CeGeOSe<sub>2</sub> in P2<sub>1</sub>/m / r2SCAN meta-GGA / site moments (Ce) 0.49 μB / site moments (O) -0.03 μB
PbIn<sub>2</sub>PaBr<sub>8</sub> in P2/m / r²SCAN+rVV10 / site moments (Pa) 0.96 μB
CsLiNbCl<sub>6</sub> in P-31c / r²SCAN+rVV10 / site moments (Nb) 0.65 μB
NpI<sub>2</sub>Br in C2/m / r²SCAN+rVV10 / site moments (Np) 3.76 μB
Tl<sub>3</sub>NpCl<sub>6</sub> in P2<sub>1</sub>/c / r²SCAN+rVV10 / site moments (Np) 3.68 μB
copper iridium chloride Cu₅IrCl₁₂ in C2/m, #12 / r²SCAN+U+rVV10 / site moments (Ir) 0.07 μB
CePuCl<sub>6</sub> in P-6 / r²SCAN+U / site moments (Ce) 0.99 μB / site moments (Pu) 4.79 μB
NaCa<sub>3</sub>PtO<sub>6</sub> in R-3c / r2SCAN meta-GGA / site moments (Pt) 0.31 μB / site moments (O) 0.09 μB
VCo<sub>2</sub>Pt<sub>8</sub> in C2/m / r2SCAN meta-GGA / site moments (V) -1.45 μB / site moments (Co) 2.17 μB
VMnFe<sub>4</sub> in P2/c / r2SCAN meta-GGA / site moments (V) -1.55 μB / site moments (Mn) 3.31 μB
Li<sub>2</sub>EuGeO<sub>2</sub>S<sub>2</sub> in C2 / r2SCAN meta-GGA / site moments (Eu) 6.72 μB
KVBrCl6 in C2 / r²SCAN+rVV10 / site moments (V) 0.93 μB
C<sub>6</sub>H<sub>10</sub>Cl<sub>4</sub>CuN<sub>8</sub> in P2<sub>1</sub>/c / r²SCAN+rVV10 / site moments (Cu) 0.62 μB
HfCrP in P-62m / r2SCAN meta-GGA / site moments (Hf) -0.15 μB / site moments (Cr) 2.21 μB
Na<sub>2</sub>NpBr<sub>6</sub> in P4<sub>2</sub>/mnm / r²SCAN+rVV10 / site moments (Np) 2.96 μB
Zr<sub>3</sub>Fe<sub>8</sub>Co in R3m / r2SCAN meta-GGA / site moments (Co) 2.04 μB
RhPt<sub>8</sub> in I4/mmm / r2SCAN meta-GGA / site moments (Rh) 1.25 μB
TlAg<sub>2</sub>CaF<sub>8</sub> in P2/m / r2SCAN meta-GGA / site moments (Ag) 0.33 μB
Na3Ac3US8 in R-3m / r²SCAN+rVV10 / site moments (U) 1.89 μB
Sr<sub>3</sub>Rh<sub>4</sub>Bi<sub>4</sub> in I-43m / r²SCAN+rVV10 / site moments (Rh) 0.39 μB
(NH4)2NbCl6 in Fm-3m / r²SCAN+rVV10 / site moments (Nb) 0.63 μB
CoNi<sub>2</sub>Rh in Pmm2 / r2SCAN meta-GGA / site moments (Co) 2.12 μB / site moments (Rh) 0.85 μB
CeIr2Zn20 in Fd-3m / r2SCAN meta-GGA / site moments (Ce) 0.78 μB
Rh<sub>3</sub>Pt<sub>2</sub>Cu in C2/m / r2SCAN meta-GGA / site moments (Cu) 0.11 μB